{"compound": "AuSc2O2", "space_group": "I4/mmm, tetragonal", "method": "PBEsol", "cell volume V [Å³]": 143.3, "number of atoms in the cell": 10, "volume per atom [Å³]": 14.33}
{"compound": "InNaS2", "space_group": "I-42d, tetragonal", "method": "PBEsol", "cell volume V [Å³]": 418.8, "number of atoms in the cell": 16}
{"compound": "SiP2O7 (silicon pyrophosphate)", "space_group": "P21/c, monoclinic", "method": "r2SCAN", "cell volume V [Å³]": 188.4, "number of formula units Z": 2, "volume per atom [Å³]": 9.420}
{"compound": "ZrScSe6", "space_group": "Pm, monoclinic", "method": "optB86b-vdW", "cell volume V [Å³]": 189.2, "number of formula units Z": 1}
{"compound": "PbHf3", "space_group": "Pm-3m, cubic", "method": "PET-OMat-S (machine-learned potential)", "cell volume V [Å³]": 89.73, "number of formula units Z": 1}
{"compound": "NiNa2O2", "space_group": "Cmc21, orthorhombic", "method": "AM05", "cell volume V (Z = 4) [Å³]": 237.7}
{"compound": "Ni4SmP2", "space_group": "P42/mnm, tetragonal", "method": "r2SCAN", "cell volume V [Å³]": 182.6, "number of formula units Z": 2, "volume per atom [Å³]": 13.04}
{"compound": "Pd3Li2B", "space_group": "P4332, cubic", "method": "PBE0", "cell volume V (24 atoms) [Å³]": 310.8}
{"compound": "Mg2SnSiN4", "space_group": "I-42m", "method": "r2SCAN", "cell volume V (16 atoms) [Å³]": 192.8, "volume per atom [Å³]": 12.05}
{"compound": "CrFe2Si", "space_group": "I4/mmm", "method": "MACE-MPA-0 (machine-learned potential)", "remark": "doubtful", "cell volume V (Z = 2) [Å³]": 86.24, "volume per atom [Å³]": 10.78}
{"compound": "Rh3O4", "space_group": "Fd-3m, cubic", "method": "PBE", "cell volume V [Å³]": 659.2, "number of atoms in the cell": 56}
{"compound": "Fe10ZrSc", "space_group": "Pmmm, orthorhombic", "method": "r2SCAN", "cell volume V [Å³]": 166.7, "number of atoms in the cell": 12, "volume per atom [Å³]": 13.89}
{"compound": "YbNaCs2I6", "space_group": "Fm-3m, cubic", "method": "r²SCAN+rVV10", "cell volume V [Å³]": 1752, "number of formula units Z": 4}
{"compound": "Y2RhPd", "space_group": "Fm-3m", "method": "vdW-DF3-opt2", "cell volume V [Å³]": 326.0, "number of atoms in the cell": 16}
{"compound": "CuLiF2", "space_group": "P4/mmm, tetragonal", "method": "optB88-vdW", "remark": "doubtful: it relaxed to a cell whose proportions differ from the given one's by over 8%", "cell volume V (Z = 1) [Å³]": 43.36}
{"compound": "GaAl3Zn6O12", "space_group": "Pm, monoclinic", "method": "SevenNet-l3i5 (machine-learned potential)", "cell volume V [Å³]": 243.6, "number of atoms in the cell": 22}
{"compound": "AlPt4Si", "space_group": "R-3m, rhombohedral", "method": "r2SCAN", "cell volume V (hexagonal axes) [Å³]": 281.7, "number of formula units Z": 3}
{"compound": "MoNbN2", "space_group": "Pmc21, orthorhombic", "method": "PBEsol", "cell volume V [Å³]": 82.09, "number of formula units Z": 2}
{"compound": "CuAlTe2 (copper aluminum telluride)", "space_group": "I-42d, tetragonal", "method": "r²SCAN+rVV10", "cell volume V [Å³]": 432.3, "number of atoms in the cell": 16}
{"compound": "Gd3MgO", "space_group": "Pm-3m", "method": "r2SCAN", "cell volume V [Å³]": 116.9, "number of formula units Z": 1, "volume per atom [Å³]": 23.38}
{"compound": "Bi2Ba", "space_group": "P21/m, monoclinic", "method": "PBEsol", "cell volume V [Å³]": 215.4, "number of atoms in the cell": 6, "volume per atom [Å³]": 35.90}
{"compound": "Bi2SrKO6", "space_group": "I-42m, tetragonal", "method": "r2SCAN", "cell volume V (Z = 2) [Å³]": 300.2}
{"compound": "In5Mg2", "space_group": "P4/mbm, tetragonal", "method": "r2SCAN", "cell volume V [Å³]": 342.0, "number of atoms in the cell": 14}
{"compound": "BeBrCl", "space_group": "Ima2, orthorhombic", "method": "PBE+D3(BJ)", "cell volume V [Å³]": 293.2, "number of formula units Z": 4}
{"compound": "half-Heusler PtLuSb", "space_group": "F-43m, cubic", "method": "r²SCAN+rVV10", "cell volume V (12 atoms) [Å³]": 270.4}
{"compound": "Zr2Ti2SiGe", "space_group": "Imma", "method": "PBEsol", "cell volume V (24 atoms) [Å³]": 417.5}
{"compound": "Hg3ZnS4", "space_group": "R3m", "method": "PBEsol+D3(BJ)", "cell volume V (hexagonal axes, 24 atoms) [Å³]": 566.7}
{"compound": "KCO2H", "space_group": "Cmcm, orthorhombic", "method": "r²SCAN+D3(BJ)", "cell volume V [Å³]": 266.8, "number of formula units Z": 4}
{"compound": "Al3GaIn2N6", "space_group": "Cm, monoclinic", "method": "LDA", "cell volume V (Z = 2) [Å³]": 286.2}
{"compound": "In3NaP2Te2", "space_group": "P-4m2, tetragonal", "method": "HISS+SOC", "cell volume V (Z = 1) [Å³]": 246.7, "volume per atom [Å³]": 30.84}
{"compound": "Ca4SrO5", "space_group": "R-3m, rhombohedral", "method": "r²SCAN+rVV10", "cell volume V (hexagonal axes) [Å³]": 428.7, "number of formula units Z": 3}
{"compound": "NiZr3", "space_group": "P4/mmm, tetragonal", "method": "rev-vdW-DF2", "cell volume V [Å³]": 77.13, "number of formula units Z": 1}